Computed values

1. Mg₃HgSe₄ (P4̄3m, no. 215), Cr at the Mg position: r²SCAN+rVV10 with HSE06 band edges (2+/+) charge transition level above the VBM 0.37 eV, (2+/+) charge transition level below the CBM 1.96 eV, (+/0) charge transition level above the VBM 1.14 eV, (+/0) charge transition level below the CBM 1.20 eV
2. Cd₂Sn₂Sb₃As (C2, no. 5): HSE06 + SOC intrinsic thermopower at 300 K -93 μV K⁻¹, intrinsic thermopower at 600 K -74 μV K⁻¹, intrinsic thermopower at 900 K -70 μV K⁻¹
3. ZnGa2TeSe3 (P1), electrons: HSE06 + SOC S (300 K, doping 1e+18 cm⁻³) -282 μV K⁻¹, S (300 K, doping 1e+19 cm⁻³) -129 μV K⁻¹, S (300 K, doping 1e+20 cm⁻³) -50 μV K⁻¹
4. AuAgCl₆ (P312, no. 149), strained +1.12% in shear between [0001] and [11̄00]: DFT-r2SCAN (remark: without LO-TO splitting) highest optical phonon frequency at Γ 304 cm^-1
5. amorphous Te₀.₅₂Si₀.₂₅Ge₀.₂₃: r²SCAN with HSE06's shift (remark: a learned potential made the glass) index of refraction at 1550 nm 3.794
6. CaMnCl₆ (C2, no. 5): DFT-HSE06 calculated bandgap 1.94 eV
7. Cu₂GeS₃ (Imm2, no. 44), Cu on the Ge site, at the chemical potential limit most favorable to the defect: r²SCAN with HSE06 band edges charge-state -2 formation energy (E_F at the VB maximum) 2.37 eV
8. LaIn₂Ge₂ (P3̄m1, no. 164): optB88-vdW average DOS within approximately ±0.2 eV of the Fermi level 0.403 states/eV per atom